Simulation summary

Q: What does r2SCAN (on a learned potential's structures, which DFT didn't relax again where its forces were small, with any size correction from that potential's own relaxations) give for NdVO4 in I41/amd (ion: H, by: interstitial, directions: 3)?
A: The migration energy E$_{m}$ for 3D diffusion of H_i is 0.535 eV.